| crystal | space group | functional | remark | intrinsic conductivity per unit relaxation time (σ/τ) at T = 600 K [×10¹⁸ per Ω m s] | intrinsic conductivity per unit relaxation time (σ/τ) at T = 900 K [×10¹⁸ per Ω m s] |
|---|---|---|---|---|---|
| tetragonal As1 O1 Se2 Y1 | No. 129 | r2SCAN+SOC | The undoped crystal's own electrons and holes change the coefficient by 10 μV/K or more up to 10¹⁸ per cm³ at 300 K, up to 10¹⁹ at 600 K and up to 10²⁰ at 900 K, and the second set's often at heavier doping and lower temperature too. Those values, of which some even have their sign reversed, hang on the gap, and on giving electrons and holes the same relaxation time. r2SCAN usually makes a gap too narrow | 7.2 | 18 |